Simulation summary

With r2SCAN+rVV10, we obtain for AuSe2Br (space group Cm, #8) an interband absorption edge of 0.42 eV, a solar absorptance αs (opaque) of 52 %, a visible light transmittance of a 10 nm film of 30 %, a width of the photon-energy range with hyperbolic dispersion of 0.74 eV and an average interband dielectric loss factor ε″ over the 800–2500 nm band of 11.
With r²SCAN, we obtain for strontium palladium oxide (SrPd3O6) (space group Cmmm, #65) an interband absorption edge of 0.53 eV, a solar absorptance αs (opaque) of 59 %, a visible light transmittance of a 10 nm film of 33 %, a width of the photon-energy range with hyperbolic dispersion of 0.00 eV and an average interband dielectric loss factor ε″ over the 800–2500 nm band of 6.6.
With r²SCAN, we obtain for molybdenum iron silicide (MoFeSi) (space group F-43m, #216) an interband absorption edge of 0.66 eV, a solar absorptance αs (opaque) of 42 %, a visible light transmittance of a 10 nm film of 13 % and an average interband dielectric loss factor ε″ over the 800–2500 nm band of 8.8.
Calculations on barium bismuth oxide (Ba2Bi2O5) (space group P4/mmm, #123) with r²SCAN yield an interband absorption edge of 0.65 eV, a solar absorptance αs (opaque) of 79 %, a visible light transmittance of a 10 nm film of 67 %, a width of the photon-energy range with hyperbolic dispersion of 0.03 eV and an average interband dielectric loss factor ε″ over the 800–2500 nm band of 1.0.
With r2SCAN+rVV10, we obtain for intermetallic BaIrGa (space group P4/nmm, #129) an interband absorption edge of 0.39 eV, a negative of the ratio of the real to the imaginary part of the permittivity at 633 nm of 0.02, a solar absorptance αs (opaque) of 49 %, a visible light transmittance of a 10 nm film of 32 %, a width of the photon-energy range with hyperbolic dispersion of 0.00 eV and an average interband dielectric loss factor ε″ over the 800–2500 nm band of 26.